{"compound": "BaCo2Ge2O8", "space_group": "P1", "method": "PBE+U", "remark": "another spin order may be lower", "magnetic moment [μB per formula unit]": 8.00}
{"compound": "Na4CaMo2S6 (sodium calcium molybdenum sulfide)", "space_group": "C2/m", "method": "DFT (r2SCAN)", "magnetic moment [μB per formula unit]": 0.00}
{"compound": "Cs2KCrCl6", "space_group": "Fm-3m", "method": "hybrid DFT (HSE06)", "remark": "the magnetic order is undecided", "magnetic moment [μB per formula unit]": 0.00}
{"compound": "BiAl2S4", "space_group": "P4/nnc", "method": "DFT (r2SCAN)", "magnetic moment [μB per formula unit]": 0.00}
{"compound": "Na2SnS3 (sodium tin sulfide)", "space_group": "C2/m", "method": "r²SCAN+rVV10", "magnetic moment [μB per formula unit]": 0.00}
{"compound": "CsK7Fe2O6 (cesium potassium iron oxide)", "space_group": "C2/m", "method": "PBE+U", "remark": "another spin order may be lower", "magnetic moment [μB per formula unit]": 8.0}
{"compound": "Fe-Ga compound FeGa", "space_group": "P6/mmm", "method": "vdW-DF-cx", "remark": "other calculations of this phase find no net moment", "magnetic moment [μB per formula unit]": 1.73}
{"compound": "BaPb2S3 (barium lead sulfide)", "space_group": "C2/m", "method": "r²SCAN+rVV10", "magnetic moment [μB per formula unit]": 0.00}
{"compound": "Sc-V-Zn compound ScVZn4", "space_group": "F-43m", "method": "DFT (r2SCAN)", "magnetic moment [μB per formula unit]": 3.2}
{"compound": "Sm-Mg-Rh-Ag compound SmMg3Rh2Ag2", "space_group": "P4/mmm", "method": "DFT (r2SCAN)", "remark": "4f moments left out", "magnetic moment [μB per formula unit]": 0.00}
{"compound": "InNbO3 (indium niobium oxide)", "space_group": "C2/m", "method": "DFT (PBE)", "magnetic moment [μB per formula unit]": 0.00}
{"compound": "γ-Cu3Sn", "space_group": "Fm-3m", "method": "DFT (r2SCAN)", "magnetic moment [μB per formula unit]": 0.00}
{"compound": "Na2Ga3H11 (sodium gallium hydride)", "space_group": "Pm", "method": "DFT (r2SCAN)", "magnetic moment [μB per formula unit]": 0.00}
{"compound": "Fe-Co-Pt compound Fe4CoPt3", "space_group": "I4/mmm", "method": "DFT (r2SCAN)", "magnetic moment [μB per formula unit]": 15.42}
{"compound": "Cs2SnF6 (cesium tin fluoride)", "space_group": "P-3m1", "method": "DFT (r2SCAN)", "magnetic moment [μB per formula unit]": 0.00}
{"compound": "ZrTaTc2", "space_group": "Fm-3m", "method": "DFT (r2SCAN)", "magnetic moment [μB per formula unit]": 0.00}
{"compound": "Ba3Ta6Si4O26", "space_group": "P-62m", "method": "DFT (r2SCAN)", "magnetic moment [μB per formula unit]": 0.00}
{"compound": "Ca2YW2O8(AsO4)", "space_group": "I41/a", "method": "r²SCAN+rVV10", "magnetic moment [μB per formula unit]": 0.00}
{"compound": "ZnGeTeO6", "space_group": "P321", "method": "DFT (r2SCAN)", "magnetic moment [μB per formula unit]": 0.00}
{"compound": "BaCdSn2Se6 (barium cadmium tin selenide)", "space_group": "P1", "method": "r²SCAN+rVV10", "magnetic moment [μB per formula unit]": 0.00}
{"compound": "Na2Cr2O7", "space_group": "P-1", "method": "DFT (r2SCAN)", "magnetic moment [μB per formula unit]": 0.00}
{"compound": "Sc-Pt-Sn compound Sc6PtSn2", "space_group": "P-62m", "method": "DFT (r2SCAN)", "magnetic moment [μB per formula unit]": 3.49}
{"compound": "NiAlS2 (nickel aluminum sulfide)", "space_group": "I-42d", "method": "DFT (PBEsol)", "remark": "another spin order may be lower", "magnetic moment [μB per formula unit]": 0.98}
{"compound": "In3AlSb2As2", "space_group": "P2221", "method": "r²SCAN+rVV10", "magnetic moment [μB per formula unit]": 0.00}
{"compound": "Tl2PtI6 (thallium platinum iodide)", "space_group": "P21/c", "method": "r²SCAN+rVV10", "magnetic moment [μB per formula unit]": 0.00}
{"compound": "La-Rh-Pd compound La8RhPd2", "space_group": "C2/m", "method": "DFT (r2SCAN)", "magnetic moment [μB per formula unit]": 0.65}
{"compound": "GaAlSb2 (gallium aluminum antimonide)", "space_group": "P-4m2", "method": "DFT (r2SCAN)", "magnetic moment [μB per formula unit]": 0.00}
{"compound": "SrMn2As2 (strontium manganese arsenide)", "space_group": "P-3m1", "method": "BEEF-vdW", "remark": "in its own antiferromagnetic order", "magnetic moment [μB per formula unit]": 0.00}
{"compound": "PtAl2I2 (platinum aluminum iodide)", "space_group": "P-3m1", "method": "r²SCAN+rVV10", "magnetic moment [μB per formula unit]": 0.00}
{"compound": "MgHg2CdGe2Si2P8", "space_group": "P-4", "method": "DFT (r2SCAN)", "magnetic moment [μB per formula unit]": 0.00}
{"compound": "Ni2GaSbO6", "space_group": "R3", "method": "r²SCAN+U", "magnetic moment [μB per formula unit]": 0.00}
{"compound": "Ag4Zn2F9 (silver zinc fluoride)", "space_group": "C2/c", "method": "DFT (r2SCAN)", "magnetic moment [μB per formula unit]": 1.00}